DFT results

Ba₂HfTiO₆ (Fm3̄m) by r2SCAN+rVV10 => unit cell volume (40 atoms) 539.6 Å³
C₁₀H₈N₆O₇ (P1̄) by r2SCAN+rVV10 => unit cell volume 600.8 Å³, number of atoms in the cell 62, volume per atom 9.690 Å³
Y2WO6 (P42/mnm) by r²SCAN => unit cell volume (18 atoms) 243.5 Å³, volume per atom 13.53 Å³
Co₆PdPt₃Ni₄ (P1) by GGA-PBEsol => unit cell volume 165.8 Å³, number of atoms in the cell 14
CrNi₃S₄ (P4̄3m) by GGA-PBEsol => unit cell volume (8 atoms) 134.7 Å³
Zn₁₆ReP₇N₂₄ (Cm) by r2SCANh => unit cell volume 1020 Å³, number of atoms in the cell 96
In3AlGaP5 (Cm) by LDA => unit cell volume 454.9 Å³, number of formula units Z 2
CuRhPt₂Al₄ (P4mm) by GGA-PBEsol => unit cell volume (8 atoms) 109.7 Å³
Sc4Rh8TlInAl2 (I4/mmm) by r²SCAN => unit cell volume (32 atoms) 501.4 Å³
Tl₂PBi (I4̄2d) by HSE => unit cell volume (Z = 4) 533.8 Å³
CeGeSi (I4₁md) by r²SCAN => unit cell volume (12 atoms) 261.0 Å³
LaGaTe₂ (Pmn2₁) by GGA-PBEsol => unit cell volume (Z = 2) 226.5 Å³, volume per atom 28.31 Å³
TiSnSe₄ (P3̄m1) by LDA => unit cell volume (6 atoms) 135.2 Å³
HfZrN (Pm) by GGA-PBEsol => unit cell volume (Z = 4) 184.5 Å³
AlSiP₃ (Pnma) by GGA-PBEsol => unit cell volume (20 atoms) 349.6 Å³, volume per atom 17.48 Å³
InGa₃P₂As₂ (R3m) by MACE-MPA-0 (machine-learned potential) => unit cell volume (hexagonal axes, 24 atoms) 568.4 Å³, volume per atom 23.68 Å³